Computed values

| formula | space group | case | method | unit cell dimension a [Å] | lattice parameter c [Å] | volumetric mass density [g/cm3] | average nearest-neighbour interatomic distance [Å] | shortest center-to-vertex distance in the Yb coordination polyhedron [Å] | distance from Yb to its farthest first-shell neighbor [Å] |
|---|---|---|---|---|---|---|---|---|---|
| LiYbCd | No. 187 | under uniaxial strain of -1.5% in the [11-20] direction | r²SCAN | 4.926 | 10.79 | 6.495 | 2.981 | 3.300 | 3.602 |